Calculations on Bi2Se2ICl [P3m1, No. 156] with rev-vdW-DF2 yield a conventional cell volume of 385.7 Å³, a number of formula units Z of 2 and a volume per atom of 32.14 Å³.

Calculations on Cs2SrMg2S4 [C2/m] with GGA-PBEsol yield a conventional cell volume of 518.1 Å³ and a number of atoms in the cell of 18.

Calculations on kesterite ZnAg2SiS4 with r2SCAN meta-GGA yield a conventional cell volume of 332.3 Å³ and a number of atoms in the cell of 16.

With GGA-PBEsol, we obtain for ZnCr2N [P63/mmc, No. 194] a conventional cell volume (Z = 2) of 83.85 Å³.

Calculations on BaZrP2 [P63/mmc] with r2SCAN meta-GGA yield a conventional cell volume of 198.3 Å³ and a number of atoms in the cell of 8.

With PET-OMat-S (machine-learned potential), we obtain for Na6CSe [R-3m] a conventional cell volume (hexagonal axes, Z = 3) of 663.3 Å³.

Calculations on TiTa2Mo [F-43m] with r2SCAN meta-GGA yield a conventional cell volume (16 atoms) of 271.2 Å³.

With DFT-LDA, we obtain for AlGa3P4 [P-43m, No. 215] a conventional cell volume of 160.6 Å³ and a number of formula units Z of 1.

With r2SCAN meta-GGA, we obtain for Ge3C [R-3m, No. 166] a conventional cell volume (hexagonal axes, Z = 6) of 414.6 Å³.

Calculations on tetragonal pentaerythritol (C5H12O4) with r²SCAN+rVV10 yield a conventional cell volume (42 atoms) of 300.7 Å³.

With PET-OMat-S (machine-learned potential), we obtain for AlTi2C MAX phase a conventional cell volume of 112.0 Å³, a number of atoms in the cell of 8 and a volume per atom of 14.00 Å³.

With r2SCAN meta-GGA, we obtain for Al4GeO8 [C2/m, No. 12] a conventional cell volume (Z = 2) of 257.1 Å³.